Computed values

Within r²SCAN, YZn3N3 (P63/mmc) (at 600 K) is found to have a lattice thermal conductivity (κl) along [100] of 3.5 W m-1 K-1, a lattice contribution to the b-axis thermal conductivity of 3.5 W m-1 K-1 and a c-axis lattice thermal conductivity of 2.7 W m-1 K-1.
Within r2SCAN+rVV10, NaBaLaCl6 (P-31c, #163) is found to have a ΔE(VB1–VB2) of 0.00 eV.
Pd2CuZn6 (P6/mmm, #191) was studied in r²SCAN, where its volume-normalised absorption cross-section of a small spherical particle in water over 400–700 nm equals 21 μm²/μm³ and its volume-normalised absorption cross-section of a small spherical particle in water over 700–1350 nm equals 3.8 μm²/μm³.
Mg4LaY (F-43m, #216) (biaxially strained by -4.5% in the (110) plane) was studied in r²SCAN, where its softest optical mode frequency at q = 0 (negative if unstable) equals 71.98 1/cm.
A gallium–phosphorus divacancy (V(Ga)–V(P)) in 3C-GaP was studied in HSE06, where its metastable (0/1−) level relative to the valence band maximum equals 1.18 eV, its metastable (0/1−) level's depth below the conduction band minimum equals 1.05 eV, its metastable (1−/2−) level relative to the valence band maximum equals 0.81 eV and its metastable (1−/2−) level's depth below the conduction band minimum equals 1.43 eV.
Within r²SCAN, Ta12Sn3As (Pmmm, #47) is found to have an absorptive part ε2 of the interband dielectric function averaged from 800 to 2500 nm of 35.
InGaB4As6 (Cm) (-3% uniaxial strain along [001]) was studied in PBE0, where its theoretical minimum direct band gap equals 1.677 eV.
U2PN2 (P-3m1, #164) was studied in r²SCAN, where its Fermi-level density of states equals 0.54 per eV per atom.
Within r2SCAN+rVV10, I4/mcm SrS2(100) on a Fm-3m SrO(100) substrate is found to have a work of separation of 0.510 J/m2, a shortest nearest-neighbour distance across the interface of 2.50 Å and an interfacial dipole of 1.62 eV.
Mg2CdO3 (P-3m1, #164) was studied in r²SCAN, where its E above hull equals 53 meV/atom, its cohesive energy Ec equals 4.52 eV/atom and its density equals 5.49 g/cm³.
Within r²SCAN, the (100) facet of TbZn3 (Pnma, #62) (top layer a half-occupied layer of Zn, then TbZn) is found to have an E_vac − EF of 3.52 eV.
Within r²SCAN, YMnZn11 (C2/m, #12) (remark: metallic, and in good metals electrons carry most of the heat) is found to have a B/G ratio of 1.60, a longitudinal elastic wave velocity (vl) of 4.84 km/s, a sound velocity vT (shear mode) of 2.83 km/s, an average acoustic velocity of 3.14 km/s, a θ_Debye of 377 K and an amorphous limit of the lattice thermal conductivity of 0.95 W m-1 K-1.
As measured, Ge0.30Se0.70 (alloy, amorphous) has a density of 4.34 g/cm³. Within r2SCAN+rVV10, Ge3Se7 (P-1, #2) is found to have a density of 4.40 g/cm³, an energy relative to the most stable decomposition products of 36 meV/atom and a cohesive energy Ec of 3.34 eV/atom.
O on Cl's site in Na3DyCl6 (P21/c) (site 4e at 0.25 0.69 0.42, in the growth that favours it most) was studied in r2SCAN+rVV10 with HSE06 band edges, where its formation energy ΔEf with the Fermi level at the center of the bandgap equals 1.64 eV.
Y2Co2CIn2 (C2/m, #12) (pressure: 10 GPa) was studied in MGGAC, where its mean density of states in a window of roughly ±0.2 eV centred on EF equals 0.567 states/eV per atom.
the TiSb2/ZnO(0001) contact was studied in r2SCAN with HSE06 band edges (remark: this method failed its lab check), where its ΦBn equals -0.73 eV and its ΦBp equals 3.23 eV.